Computed values

Bi2Sb2Te3Se3 [R3m, no. 160] by r2SCAN+rVV10 => lowest optic-mode frequency ω_opt,min 15 cm-1, top of the phonon spectrum at Γ with the LO–TO correction applied 184 cm-1